Computed values

Q: What does r2SCAN+rVV10 give for melt-quenched amorphous Si0.154C0.846:H (35 at.% H, density 2.283 g/cm³) (remark: a learned potential made the glass; the glass is under strong stress)?
A: The S_vib(300 K) is 0.713 k_B per atom and the ZPVE is 204 meV/atom.

Task: estimate the r2SCAN+rVV10 result for amorphous Si49Y30Al21 oxynitride with 18% N (remark: a learned potential made the glass).
Answer: S_vib(300 K) 1.84 k_B per atom and ZPVE 90.7 meV/atom

Task: estimate the r2SCAN+rVV10 result for melt-quenched amorphous Sb-Se-As (34 at.% Se and 26 at.% As, balance Sb) (remark: a learned potential made the glass).
Answer: S_vib(300 K) 5.28 k_B per atom and ZPVE 22.5 meV/atom

Task: estimate the r2SCAN+rVV10 result for melt-quenched amorphous silicon potassium oxide (Si0.71K0.29O1.565) (remark: a learned potential made the glass).
Answer: S_vib(300 K) 2.18 k_B per atom and ZPVE 92.3 meV/atom

Q: What does r2SCAN+rVV10 give for amorphous Ge85Al10La5 oxide (remark: a learned potential made the glass)?
A: The S_vib(300 K) is 2.31 k_B per atom and the ZPVE is 78.8 meV/atom.

Q: What does r2SCAN+rVV10 give for melt-quenched amorphous aluminum boron silicon zirconium oxide (Al0.32B0.31Si0.25Zr0.12O1.685) (remark: a learned potential made the glass)?
A: The S_vib(300 K) is 1.74 k_B per atom and the ZPVE is 103 meV/atom.

Q: What does r2SCAN+rVV10 give for melt-quenched amorphous Zr-Si-O (cation ratio Zr:Si = 64:36) (remark: a learned potential made the glass)?
A: The S_vib(300 K) is 2.04 k_B per atom and the ZPVE is 81.2 meV/atom.

Q: What does r2SCAN give for melt-quenched amorphous W-Fe-P-N (18 at.% Fe, 11 at.% P and 7 at.% N, balance W) (remark: a learned potential made the glass; some cells are partly ordered)?
A: The S_vib(300 K) is 3.97 k_B per atom and the ZPVE is 36.0 meV/atom.